| Crystal | Space group | Method | N(E) within ~0.2 eV of E_F [states/eV per atom] |
|---|---|---|---|
| trigonal SrYZn2Si2 | P-3m1, trigonal | MS2 | 0.429 |